Computed values

At the MACE-MPA-0 (machine-learned potential) level, Zr8NiRuGa2 (P422) shows a bulk elastic modulus of 103 GPa.